Simulation summary

DFT-HSE06 run on NbAu3SeTe3 [R3m] finished: unit cell volume (hexagonal axes, 24 atoms) = 731.6 Å³
r2SCAN+U run on CuMgVO4 [Imma] finished: unit-cell volume = 292.9 Å³, number of formula units Z = 4
DFT-r2SCAN run on Ga9Co2Er3 [Immm] finished: volume of the conventional unit cell = 469.0 Å³, number of atoms in the cell = 28, volume per atom = 16.75 Å³
DFT-r2SCAN run on YB2C2 [P4/mbm] finished: unit-cell volume (Z = 2) = 102.0 Å³
DFT-PBEsol run on BaSb2Bi [C2/m] finished: cell volume V (Z = 4) = 560.5 Å³
DFT-r2SCAN run on VSi [F-43m] finished: unit cell volume = 171.5 Å³, number of atoms in the cell = 8
DFT-PBEsol run on Zn3Pd3Mg5Lu [Imm2] finished: cell volume (Z = 2) = 406.3 Å³, volume per atom = 16.93 Å³
HISS run on dicobalt boride [I4/mmm] (remark: doubtful) finished: volume of the conventional unit cell (6 atoms) = 66.76 Å³
DFT-r2SCAN run on Mg4CaO5 [R-3m] finished: cell volume V (hexagonal axes) = 302.4 Å³, number of formula units Z = 3
GFN1-xTB (tight binding) run on Co3PdSi4 [R3] finished: volume of the conventional unit cell (hexagonal axes) = 295.0 Å³, number of formula units Z = 3
DFT (LDA) run on barium nickel fluoride [Cmc21] finished: unit-cell volume = 319.4 Å³, number of formula units Z = 4
DFT-r2SCAN run on cubic germanium telluride finished: cell volume = 211.0 Å³, number of atoms in the cell = 8